[r²SCAN] SmAgUO5 (Cc) (remark: 4f levels left out): theoretical direct band gap = 1.59 eV
[r2SCAN+rVV10] ordered Mg0.25Hg0.75S(001) (I-42m): VBM depth below vacuum = 6.1 eV